Calculated properties

Within r2SCAN+U, monoclinic NiSn(PO4)2 (space group No. 11) is found to have an rms vibrational amplitude of P in the a direction at 298 K of 0.070 Å, a r.m.s. amplitude of vibration of phosphorus parallel to the b axis at 298 K of 0.068 Å, a P c-axis RMS displacement at 298 K of 0.063 Å, an rms vibrational amplitude of O in the a direction at 298 K of 0.083 Å, a r.m.s. amplitude of vibration of oxygen parallel to the b axis at 298 K of 0.089 Å and an O c-axis RMS displacement at 298 K of 0.083 Å.

Within r2SCAN with HSE06 band edges, an Al dopant on a Si site in triclinic SrY2Si3O10 (space group No. 2) (site multiplicity 2, Wyckoff letter i, coordinates 0.17, 0.86, 0.33) (remark: further charges may be stable) is found to have a number of unpaired electrons (q = 0) of 1 and a number of unpaired electrons (q = -1) of 0.00.

Rh4AsP (space group P4/mmm) was studied in r²SCAN, where its G-modulus equals 82.5 GPa, its E equals 221 GPa, its Poisson's ratio ν equals 0.34, its calculated density equals 9.78 g/cc, its modulus of hydrostatic compression equals 226 GPa and its AU equals 1.6.

monolayer MoSi2N4 on Al(111) was studied in r2SCAN+rVV10, where its Wad (unrelaxed) equals 0.322 J/m², its interface distance d equals 3.51 Å, its work function Φ of the contact equals 4.13 eV and its vacuum level shift on adding the 2D layer equals -0.423 eV.

Sr2Cu6P5 (space group I4/mmm) was studied in r²SCAN, where its L* (CIELAB colour) equals 71, its CIELAB red-green coordinate a* equals -4, its b* coordinate in CIELAB colour space equals 1 and its metric chroma C*ab equals 4.

tetragonal SrV4O9 (space group No. 85) (T/K = 300) was studied in r2SCAN+U, where its median speed of the phonons responsible for heat conduction along the hardest heat-flow direction equals 1.9 km/s and its median relaxation time τ of the heat carriers in the most thermally resistive direction equals 10 ps.

a triclinic Sn2H3CPO3Cl2(0 1 -1) slab (space group No. 2) (SnH-terminated, with Cl beneath) was studied in r2SCAN+rVV10, where its γ_surf equals 0.19 J/m².

Within r2SCAN+U, with HSE06's ε∞, beta-Cu2V2O7 (space group C2/c) is found to have a maximum zone-center phonon frequency with LO-TO splitting of 1026 1/cm and a greatest of the three principal refractive indices of 2.11.

Within r2SCAN+rVV10 shifted to the HSE06 gap, triclinic C14H16NiO2P2Se4 (space group No. 2) is found to have a threshold energy for direct absorption of 1 per micrometer of 3.22 eV, a calculated absorption threshold measured from the band-gap energy of 0.31 eV, a threshold energy for direct absorption of 10 per micrometer of 4.02 eV, a linear absorption coefficient (direct transitions, 589 nm) of 0.00 per μm and a η_max of an ideal 0.5 μm thick solar cell (direct transitions only) of 1.5 %.

monoclinic ZnScVO4 (space group No. 12) was studied in r2SCAN+U, where its Néel transition temperature equals 37 K, its mean-field transition temperature TMF equals 71 K, its Curie–Weiss temperature equals -53 K, its energy width of the spin-wave spectrum equals 22 meV, its max. magnon speed equals 9.4 km/s and its slowest magnon speed equals 3.6 km/s.

Within GGA-PBEsol, rhombohedral NiSnO3 (space group No. 148) is found to have a lowest ω_opt(Γ) (< 0 if imaginary) of 139.3 1/cm.

monoclinic KCuRhBr6 (space group No. 5) was studied in r2SCAN+U+rVV10, where its abs(CQ) for Cu equals 83.3 MHz, its highest ν_NQR(Cu) equals 41.7 MHz, its Vzz(Rh) equals -2.11 ×10²¹ V/m² and its asymmetry parameter of the electric field gradient at Rh equals 0.92.

Within r2SCAN with dielectric-dependent hybrid r2SCAN band edges, amorphous SiO2/diamond (111) (remark: a learned potential made the glass; this method missed its lab check) is found to have a VBO (barrier for holes) of 4.58 eV and a CBM of SiO2 above the VBM of diamond of 5.08 eV.

trigonal BaMoSbO6 (space group No. 149) was studied in r2SCAN+U, where its band gap pressure coefficient equals 2.9 meV/GPa, its calculated hydrostatic deformation potential of the gap (dE_g/dlnV) equals -0.23 eV, its calculated aV (lowest direct gap) equals -0.44 eV, its logarithmic volume derivative of the magnetic moment equals 0.10 and its modulus of hydrostatic compression equals 78.0 GPa.

CaAgAu2Ga2 (space group P-3m1) was studied in r²SCAN, where its Vzz(Ga) equals 8.23 ×10²¹ V/m², its asymmetry parameter of the electric field gradient at Ga equals 0.00, its abs(CQ) for Ga equals 34.0 MHz and its highest ν_NQR(Ga) equals 17.0 MHz.

orthorhombic CaLaPd2In4 (space group No. 38) was studied in r²SCAN, where its G-modulus equals 29.6 GPa, its E equals 78.1 GPa, its Poisson's ratio ν equals 0.32, its calculated density equals 7.58 g/cc, its modulus of hydrostatic compression equals 71.4 GPa and its AU equals 0.97.

Within r²SCAN, orthorhombic RaPdF4 (space group No. 36) is found to have a density of states effective mass for electrons of 9.4 m0, a 300 K effective density of conduction-band states NC of 7.3e+20 per cm³, a spacing of the two lowest conduction bands in the spin channel of the CBM of 0.00 eV, an effective hole mass of 8.8 m0, a mh* (DOS) of 13 m0 and an effective valence band density of states (300 K) of 1.1e+21 per cm³.

orthorhombic Y2Ir2In (space group No. 71) (+3% equibiaxial strain in (100)) was studied in LDA, where its near-Fermi-level density of states (DOS, window half-width ≈ 0.2 eV) equals 0.656 states/eV per atom, its E_strain equals 17.60 meV atom⁻¹ and its mean in-plane stress σ∥ (positive = tensile) equals 4.232 GPa.

BaBi2Nb2O9 (space group Cmc21) was studied in r²SCAN, where its calculated density equals 7.31 g/cc, its signed distance to the hull of all other phases (positive above) equals 0 meV atom⁻¹ and its cohesion energy equals 5.67 eV/atom.

tetragonal MnCo3Pt2Ni2 (space group No. 115) (at p = 4 GPa) was studied in r²SCAN, where its mean atomic volume equals 12.1 A^3/atom.

rhombohedral Ba4Ir3NbO12 (space group No. 166) was studied in r²SCAN, where its frequency of the highest polar LO mode equals 723 1/cm.

trigonal Ru3Co2Ni (space group No. 156) was studied in GGA-PBEsol, where its E_f equals 0.10 eV/atom.

Within r2SCAN+rVV10, triclinic In4As2S3 (space group No. 1) (spin-restricted) is found to have a mean atomic volume of 27.5 A^3/atom.

cubic Na6SrCl8 (space group No. 225) was studied in HSE, where its calculated VBM–CBM gap equals 6.59 eV.